Calculated properties

* CdZn2Se3 (I-4m2): GGA-PBEsol ρ 5.481 g cm⁻³, avg. NN distance r_NN 2.480 angstrom, lattice parameter along the a axis 4.077 angstrom, mean distance between the cadmium site and the 4 closest atoms 2.618 angstrom
* Th2Sn(112) slab (I4/mcm): GGA-PBE vacuum work function 3.33 eV